Ba4Ag2Mn2O2(AsO3)(AsO4)3 (P1); r2SCAN+U; Nv at 300 K 1.4e+20 per cm³; energy offset ΔE to the next same-spin valence band 0.33 eV; magnitude of the VBM offset between spin channels 0.20 eV
Zn3InAlO6 (R3m); DFT-r2SCAN; heat capacity per unit mass at constant volume and 298 K 0.482 J/g·K
Sc2TaFe (Imm2); DFT-r2SCAN; formation energy from the elements 0.09 eV per atom
Sr2CoTeO6 (P21/c), neutral O vacancy, site 4e at 0.2 0.01 0.26, O-rich; r2SCAN+U; E_form 3.64 eV
NiAs-type barium monoxide, oxygen-site carbon, in the growth that favours it most; r2SCAN with HSE06 band edges; formation energy in the 0 charge state with the Fermi level at the valence band maximum 3.35 eV; formation energy in the -1 charge state with the Fermi level at the valence band maximum 6.13 eV; formation energy in the -2 charge state with the Fermi level at the valence band maximum 9.62 eV
InBP2 (I-42d); r2SCAN+rVV10; net magnetization 0.00 μB/atom
CuZn3B6O13 (Cm); r2SCAN+U (remark: the magnetic order is undecided); largest atom-resolved magnetic moment 0.74 Bohr magnetons; magnetization 0.06 T; energy gain of the FM state over the most stable alternative spin configuration 0.0 meV per magnetic atom
C14H24O2 (P2_1); DFT-HSE06; calculated Eg (direct) 5.56 eV; calculated band gap including spin-orbit coupling 5.53 eV